First-principles data

With DFT-r2SCAN, we obtain for Zr5Nb2 (I4/mmm, tetragonal) a number of interstitial electrons per formula unit of 0.03.

Calculations on amorphous Ge20Te51Se29 with r2SCAN with HSE06's shift (remark: a learned potential made the glass) yield a refractive index (1550 nm) of 3.685.

With DFT-r2SCAN, we obtain for CrIr8 (I4/mmm, tetragonal) a Cr-site Vzz of -0.04 ×10²¹ V/m², an EFG asymmetry parameter η at the Cr site of 0.00 and a highest ν_NQR(Cr) of 0.081 MHz.

Calculations on NbMoGa6 (P4/mmm, tetragonal) with MACE-MPA-0 (machine-learned potential) yield a C44 of 71.32 GPa, a Poisson's ratio (Voigt–Reuss–Hill average) of 0.284, a vL (polycrystal) of 5.335 km s⁻¹, a speed of sound (shear waves, polycrystal) of 2.932 km s⁻¹ and a θD from the mean sound velocity of 391.4 K.

Calculations on Nb4Mo3Ru (Pmmm, orthorhombic) with PET-OMat-S (machine-learned potential) yield an atomic volume of 16.7 Å^3/atom.

Calculations on Na10CaSn12 (I-43m) with DFT-r2SCAN yield an energy separation between the two highest valence bands of 0.00 eV.

Calculations on RbTlIn2I6 (R3, rhombohedral) with r2SCAN+rVV10 yield a nearest-neighbour bond length d(In–I) of 2.92 Å, a nearest-neighbour bond length d(Tl–I) of 3.55 Å and a nearest-neighbour bond length d(Rb–I) of 3.63 Å.

With r2SCAN+U, we obtain for CaMg14CoO16 (P4/mmm, tetragonal) (at a temperature of 600 K) a κL ∥ a (within one 100 nm grain) of 6.2 W/(m·K), a b-axis κph within one 100 nm crystallite of 6.2 W/(m·K) and a c-axis κph within one 100 nm crystallite of 6.5 W/(m·K).

Calculations on a beryllium atom occupying an aluminum lattice site (next to 1 N) in Al6C3N2 (R-3m, rhombohedral) (sublattice concentration 1/24) with vdW-DF-cx (remark: doubtful: it includes the strain energy of another functional's geometry) yield an energy of substitution of -0.14 eV.

With r2SCAN+rVV10, we obtain for BiF3 (bismuth trifluoride) (Imm2, orthorhombic) a me* along a of 0.85 mₑ, a c-axis electron effective mass of 1.1 mₑ and an effective mass of electrons along the crystallographic b axis of 2.9 mₑ.

Calculations on CrRh3As4 (Pm, monoclinic) with DFT-r2SCAN (remark: metallic, and in good metals electrons carry most of the heat) yield a B/G of 2.17, a compressional wave velocity of 5.12 km s⁻¹, a transverse wave speed cT of 2.73 km s⁻¹, a mean sound speed of 3.05 km s⁻¹, a Debye temperature θD of 364 K and a κ_min of 0.94 W/(m·K).

With r2SCAN+rVV10, we obtain for PaO2Br (Cmcm, orthorhombic) a Pa-site Vzz of 35.8 ×10²¹ V/m², an EFG asymmetry parameter η at the Pa site of 0.19, a Br-site Vzz of -10.9 ×10²¹ V/m², an EFG asymmetry parameter η at the Br site of 0.29, a magnitude of CQ(Br) of 81.5 MHz and a highest ν_NQR(Br) of 41.3 MHz.

With DFT-r2SCAN, we obtain for Fe5Co (P4/mmm, tetragonal) an absorption cross section per unit volume of a small sphere in water from 400 to 700 nm of 14 μm²/μm³ and an absorption cross section per unit volume of a small sphere in water from 700 to 1350 nm of 6.0 μm²/μm³.

Calculations on Nb6CN5 (P-6m2, hexagonal) with DFT-PBEsol yield a lowest zone-center optical phonon frequency (negative if imaginary) of 93.31 cm-1, a ρab (phonon-limited, 300 K) of 17.66 μΩ·cm, a ρc (phonon-limited, 300 K) of 57.60 μΩ·cm, an e-ph coupling constant of 0.187 and a mean free path le of conduction electrons at 300 K of 11.32 nm.

Calculations on NaH2SI (Pmma, orthorhombic) with r2SCAN+rVV10 yield an enthalpy of formation of -0.67 eV per atom.

Calculations on Sc3HgGa2 (P4/mmm, tetragonal) with DFT-r2SCAN yield a D_calc of 6.715 g/cc, an average nearest-neighbor distance ⟨dNN⟩ of 2.915 Å, an a of 3.341 Å, a cell parameter along the c axis of 10.52 Å and a mean distance between the mercury site and the 8 closest atoms of 3.029 Å.

Calculations on GdBi2O4Cl (P4/mmm, tetragonal) (-3% equibiaxial strain in (001), other strain components zero) with DFT-PBEsol (remark: without LO-TO splitting) yield an ω_max(Γ) of 558 cm-1.

Calculations on an oxygen-site vacancy in melt-quenched amorphous O45.45Hf18.18Si18.18N18.18 (average over sites) with DFT-HSE06 (remark: this method missed its lab check in oxides; a learned potential made the glass) yield a vertical defect level above Ev, charge state -1 to 0 of 2.79 eV, an EC − Et, vertical transition -1 → 0 of 1.64 eV, a vertical defect level above Ev, charge state -2 to -1 of 2.86 eV and an EC − Et, vertical transition -2 → -1 of 1.56 eV.

Calculations on Sr2AuNi2 (Immm, orthorhombic) with PET-OMat-S (machine-learned potential) yield a lowest zone-center optical phonon frequency (negative if imaginary) of 79.45 cm-1.

With DFT-HSE06, we obtain for a silicon atom occupying an oxygen site in melt-quenched amorphous O63.64Zr18.18Al18.18 (average over sites) (remark: this method failed its lab check; a learned potential made the glass) an effective Hubbard correlation energy U of the defect in the +1 charge state of -0.84 eV and an effective Hubbard correlation energy U of the defect in the -1 charge state of -0.32 eV.

With PET-OMat-S (machine-learned potential), we obtain for BaPb2Br5Cl (Cm, monoclinic) (remark: without LO-TO splitting) an ω_max(Γ) of 151 cm-1.

Calculations on Fe4RhPt (F-43m, cubic) with DFT-r2SCAN yield a magnetic moment per atom of 2.05 μB/atom.

With DFT-PBEsol, we obtain for chalcopyrite cadmium germanium phosphide (biaxially strained by -2% in the (110) plane) a lowest zone-center optical phonon frequency (negative if imaginary) of 56.51 cm-1.

With DFT-r2SCAN, we obtain for the SrAg5 (0001) surface (P6/mmm, hexagonal) (outermost layer 3 Ag, subsurface SrAg2) an electron work function of 4.12 eV.

With DFT-r2SCAN, we obtain for La3NiAu3 (Imm2, orthorhombic) a ρλ along the worst axis of 21.1 ×10⁻¹⁶ Ω m².

Calculations on Li4Al2Ti5Nb4O25 (P1, triclinic) with HSEsol yield a magnetic moment per atom of 0.00 μB/atom.

With DFT-PBEsol, we obtain for Mg2NiO3 (P-3m1) a magnetic moment per atom of 0.33 μB/atom.

With r2SCAN+rVV10, we obtain for a Ca2Sn(100)/CaO(100) junction an interface separation energy of 0.778 J m⁻², a minimum interfacial distance of 2.31 Å and a dipole-induced potential shift at the interface of 1.21 eV.

With r2SCAN+U, we obtain for GdFeO3-type YTiO3 a Curie point temperature of 55 K, a molecular-field ordering temperature of 76 K, a Curie–Weiss temperature of 76 K, a width of the magnon spectrum of 75 meV, a stiffness constant D in the magnon dispersion E = Dq² of 100 meV Å² and an exchange stiffness constant of 0.69 pJ/m. As measured, YTiO3 (Pnma) has a Curie temperature of 30 K (GdFeO3 type, approximate) and a Curie-Weiss temperature of 33 K (magnetic susceptibility).

With PET-MAD-S 1.6 (machine-learned potential), we obtain for VRh7 (Fm-3m, cubic) (remark: without LO-TO splitting) an ω_max(Γ) of 259 cm-1.

With DFT-r2SCAN, we obtain for GdPdZn (P-62m, hexagonal) a shear modulus G of 29.1 GPa, a Young's modulus (Y) of 79.0 GPa, a Poisson's ratio (μ) of 0.36, a D_calc of 9.17 g/cc, a B of 93.1 GPa and an A^U of 0.19.

Calculations on Bi7Sb5 (Cm, monoclinic) with r2SCAN+rVV10 yield a nearest-neighbour bond length d(Bi–Sb) of 2.99 Å and a NN Bi–Bi separation of 3.06 Å.